DFT results

Crystal	Symmetry	System	Method	OH adsorption energy (HSE06) [eV]
Ba3VO5	I4/mcm	(101) surface	the study of adsorption in HSE06 (starting from r2SCAN's structures)	-1.87